First-principles data

At the r2SCAN level, tetragonal ordered Mg₀.₉₃₇₅Zn₀.₀₆₂₅O (P4/mmm, tetragonal) shows an isochoric heat capacity CV at T = 50 K of 1.2 J/(mol K), an isochoric heat capacity CV at T = 100 K of 8.6 J/(mol K), an isochoric heat capacity CV at T = 200 K of 27.0 J/(mol K), an isochoric heat capacity CV at T = 298 K of 37.0 J/(mol K), an isochoric heat capacity CV at T = 600 K of 46.0 J/(mol K) and an isochoric heat capacity CV at T = 1000 K of 48.4 J/(mol K).